Simulation summary

Compound & Symmetry & Case & Functional & Result \\
\hline
BaMn2PN & Cmcm & - & r2SCAN & magnetization M 0.00 μB per atom \\
Ca6CoN5 & P63/mcm & at 600 K & r2SCAN & lattice thermal conductivity along the a axis 2.5 W/m-K; lattice thermal conductivity along the b axis 2.5 W/m-K; lattice thermal conductivity along the c axis 2.7 W/m-K \\
PtPb & P63/mmc & - & PBEsol with the coupling to phonons & linear specific heat coefficient 4.32 mJ/(mol K²) \\
CsRb2F3 & Immm & - & r2SCAN & cesium electric field gradient (V_zz) 4.24 ×10²¹ V/m²; EFG asymmetry parameter η at the Cs site 0.53; magnitude of the Cs quadrupole coupling constant 0.352 MHz; highest nuclear quadrupole resonance frequency of cesium 0.073 MHz; rubidium electric field gradient (V_zz) -1.41 ×10²¹ V/m²; EFG asymmetry parameter η at the Rb site 0.88 \\
SmIG (Sm3Fe5O12) & - & - & r2SCAN+U & electron density-of-states effective mass 0.65 m₀; conduction band effective density of states N_c at room temperature 1.3e+19 cm^-3; spacing of the two lowest conduction bands in the spin channel of the CBM 0.62 eV; energy separation to the opposite-spin conduction band minimum 0.69 eV; effective mass (holes) 1.8 m₀; m_h* (DOS) 2.0 m₀ \\
InSb2S4Cl & C2/m & holes & HSE06+SOC & thermoelectric power (TEP) at room temperature with doping of 1e+18 per cubic centimetre 570 μV K⁻¹; thermoelectric power (TEP) at room temperature with doping of 1e+19 per cubic centimetre 374 μV K⁻¹; thermoelectric power (TEP) at room temperature with doping of 1e+20 per cubic centimetre 190 μV K⁻¹; thermoelectric power (TEP) at room temperature with doping of 1e+21 per cubic centimetre 69 μV K⁻¹ \\
NaIF2 & P6_3/mmc & - & PBEsol & CBM effective mass 0.70 m₀ \\
(11-20)-oriented Ca2Au2AsSb surface & P3m1 & 9.0 Å thick & PBEsol & surface energy σ 0.70 J/m2 \\
(112)-oriented Mg3Ir2P2 surface & Cmcm & - & r2SCAN & WF 3.95 eV \\
Y3AlTiS7 & P6_3 & - & r2SCAN & √⟨u_c²⟩ of Y at 298 K 0.088 Å; 298 K rms displacement ⟨u_⊥c²⟩^(1/2) of yttrium atoms 0.096 Å; √⟨u_c²⟩ of Al at 298 K 0.076 Å; 298 K rms displacement ⟨u_⊥c²⟩^(1/2) of aluminum atoms 0.093 Å; √⟨u_c²⟩ of Ti at 298 K 0.071 Å; 298 K rms displacement ⟨u_⊥c²⟩^(1/2) of titanium atoms 0.087 Å \\
Zr3Ir2Zn3 & P-62m & - & r2SCAN & density of states at the Fermi level 0.58 per eV per atom \\
MnFe3Si4 & R3 & double counting: fixed, bands: r2scan, kelvin: 600 & r2SCAN+DMFT at 600 K with a fixed double counting, paramagnetic & charge gap of the paramagnetic DMFT solution 0.0 eV; DMFT mass enhancement 1/Z 1.48; γ per formula unit (DMFT) 17.5 mJ/(mol K²); largest persistent on-site moment along one axis in the paramagnetic DMFT solution 0.49 μ_B \\
half-Heusler TiPtSn & F-43m & - & DD-RSH-CAM with spin-orbit coupling & theoretical energy by which the lowest direct gap exceeds the band gap with the DD-RSH-CAM functional 0.88 eV \\
Hf2Os4SnGe & R-3m & - & r2SCAN & volume per atom 16.0 Å³ per atom \\
Ho6FeBi2 & P-62m & - & r2SCAN+rVV10 & interband contribution to ε_2 at 3 eV 13; interband contribution to ε_2 at 5 eV 8.0 \\
WSF4 & Pca2_1 & - & r2SCAN+U+rVV10 & splitting of the top two valence bands 0.00 eV \\
CsNaTiO3 & Cmcm & Cs_Na & r2SCAN with HSE06 band edges & (0/+1) defect level above the top of the valence band 0.84 eV; (0/+1) defect level below the bottom of the conduction band 4.33 eV \\
rock-salt CaSe & Fm-3m & Mn on Ca's site & r2SCAN+rVV10 with HSE06 band edges & zero-phonon line for electron capture in charge state +1 2.75 eV; d_FC (electron capture, initial charge state +1) 0.59 eV; average phonon energy for electron capture in charge state +1 20 meV; PL peak position for radiative electron capture by the +1 charge state 2.16 eV \\
Ta4FeRh & P4/mcc & - & r2SCAN & Fe–Fe nearest-neighbor distance 2.54 Å; Rh–Rh nearest-neighbor distance 2.54 Å; nearest-neighbour bond length d(Ta–Fe) 2.61 Å \\
Sr3AgIn3 & C2/m & - & r2SCAN & elastic tensor component C46 2.7 GPa \\
h-erbium manganite & - & - & r2SCAN+U & valence-band effective DOS at room temperature 3.2e+20 cm^-3; energy separation to the next valence band of the same spin 0.00 eV; separation of the valence-band edges of the two spin channels 0.48 eV \\
Cmcm Ca3VN3(001) on Fd-3m Si(110), fit 2 & - & - & r2SCAN+rVV10 with HSE06 band edges & valence-band offset (film minus the substrate) -0.768 eV; conduction-band offset (film minus the substrate) 0.0240 eV \\
CsAgNpCl6 & Imma & - & r2SCAN+U & spontaneous magnetization 0.11 T \\
BaSn2S3 & P2_1/m & holes & HSE06+SOC & thermoelectric power (TEP) at 900 K with doping of 1e+18 per cubic centimetre 597 μV K⁻¹; thermoelectric power (TEP) at 900 K with doping of 1e+19 per cubic centimetre 399 μV K⁻¹; thermoelectric power (TEP) at 900 K with doping of 1e+20 per cubic centimetre 207 μV K⁻¹; thermoelectric power (TEP) at 900 K with doping of 1e+21 per cubic centimetre 50 μV K⁻¹ \\